Computed values

r²SCAN+rVV10 gives tetragonal Al2SiS [I-42d, tetragonal] a γ_(001) for the most stable termination of 1.111 J m⁻².